Computed values

We ran r2SCAN+rVV10 on tetragonal InNb8Ta8Se7 in P4mm and found that its conventional cell volume is 446.4 Å³, its number of formula units Z is 1 and its volume per atom is 18.60 Å³.